[PBE+U] LuSc2Mn3O9 (P63cm): magnetic moment = 0.00 μB per formula unit
[r2SCAN] Cd2SiO4 (Imma): magnetic moment = 0.00 μB per formula unit
[PBE+D3(BJ)] NiCdO4 (Amm2): magnetic moment = 0.28 μB per formula unit
[HSE06] Ca₂Zr₃O₈ (R3̄m): magnetic moment = 0.00 μB per formula unit